DFT results

compound, space group, functional, result
Si₃GeN₄SeO, P1, DFT-PBEsol, cell volume V 130.6 Å³; number of atoms in the cell 10
ZnCd₂MgTe₄, I-42m, DFT-r2SCAN, unit cell volume 529.9 Å³; number of formula units Z 2
simple cubic bismuth, -, PBE+D3(BJ), unit cell volume 33.59 Å³; number of atoms in the cell 1
Ag3Cu4, I4/mmm, MACE-MPA-0 (machine-learned potential), unit-cell volume (14 atoms) 205.1 Å³
NiCoFe₂, P4/mmm, DFT-r2SCAN, unit cell volume 45.72 Å³; number of atoms in the cell 4; volume per atom 11.43 Å³
MnLaBaSe₃, Cmcm, r²SCAN+rVV10, conventional cell volume (24 atoms) 680.2 Å³; volume per atom 28.34 Å³
HfMnSr₂O₆, C2/m, r²SCAN+U, unit cell volume 245.4 Å³; number of atoms in the cell 20
ytterbium oxysulfide, P-3m1, DFT-r2SCAN, cell volume V 76.59 Å³; number of atoms in the cell 5; volume per atom 15.32 Å³
Eu₃Sb₄S₉, Pnma, DFT-PBE, cell volume V 1596 Å³; number of formula units Z 4; volume per atom 24.93 Å³
InPCl₆, P312, PET-MAD-S 1.6+D3(BJ) (machine-learned potential), conventional cell volume 200.8 Å³; number of formula units Z 1
Cr₄MgS₈, R3m, DFT-PBE, "cell volume V (hexagonal axes, Z = 3) 714.0 Å³"
B4As3P, P-43m, MACE-MPA-0 (machine-learned potential), unit cell volume 106.3 Å³; number of formula units Z 1; volume per atom 13.29 Å³
Zr₅Sb, C2/m, DFT-r2SCAN, unit cell volume (Z = 2) 273.1 Å³
PbRhCeH₂, P6₃/mmc, DFT-r2SCAN, volume of the conventional unit cell (10 atoms) 157.4 Å³
Ru₂Sc₃Si, P4/mmm, optB88-vdW, unit-cell volume (Z = 1) 100.5 Å³
PtV₃C₂, P6₃/mmc, DFT-r2SCAN, unit-cell volume (12 atoms) 130.2 Å³
FeTa₇, Im-3m, DFT-r2SCAN, volume of the unit cell (16 atoms) 272.6 Å³
MgCuI₃, P-3m1, r²SCAN+rVV10, volume of the unit cell 310.0 Å³; number of formula units Z 2
ScSi₂TaO₈, I-4m2, SevenNet-l3i5 (machine-learned potential), unit cell volume (Z = 2) 255.6 Å³
NbI2Br2, Immm, r²SCAN+rVV10, volume of the unit cell (Z = 4) 651.2 Å³
Sn₃Ag₂Au₃Ni₄, P-3m1, DFT-PBEsol, volume of the conventional unit cell 187.4 Å³; number of atoms in the cell 12; volume per atom 15.62 Å³
lithium tetraselenophosphate, I-42m, LDA+U, cell volume 342.6 Å³; number of formula units Z 2; volume per atom 21.41 Å³
NbSeS, P6₃mc, DFT (LDA), unit cell volume 113.6 Å³; number of formula units Z 2; volume per atom 18.94 Å³
LiBi, P4/mmm, PW91, cell volume V 48.40 Å³; number of formula units Z 1